Calculated properties

Within r2SCAN, ScHfFeNi in P4mm is found to have a N_3d(E<sub>F</sub>) of Sc in states/(eV·Sc atom) of 0.34, a N_5d(E<sub>F</sub>) of Hf in states/(eV·Hf atom) of 0.35, a N_3d(E<sub>F</sub>) of Fe in states/(eV·Fe atom) of 0.38 and a N_3d(E<sub>F</sub>) of Ni in states/(eV·Ni atom) of 0.33.